First-principles data

According to hybrid DFT (HSE06), tetragonal Pb2IF3 in P4/nmm, tetragonal has a computed direct band gap of 3.26 eV.
According to DD-r2SCANH with spin-orbit coupling, orthorhombic LuPbO2Br in Cmcm, orthorhombic has a computed band gap of 3.92 eV.
According to DFT-PBEsol, tetragonal BaSb2Te in P4/mmm, tetragonal has a volumetric mass density of 7.05 g/cm^3 and a D(EF) of 0.64 per eV per atom.
According to hybrid DFT (HSE06), trigonal HfLi2As2 in P-3m1, trigonal has a computed band gap of 0.00 eV.